| Formula | Symmetry | Theory | Distance to the convex hull [meV per atom] | Cohesive energy [eV per atom] | Electronic density of states at the Fermi level N(E$_F$) [per eV per atom] | γ$_{bare}$ [mJ/(mol K²)] | Density [g cm⁻³] |
|---|---|---|---|---|---|---|---|
| CoRhZnGe | F-43m | r2SCAN meta-GGA | 74 | 4.14 | 0.27 | 2.60 | 9.80 |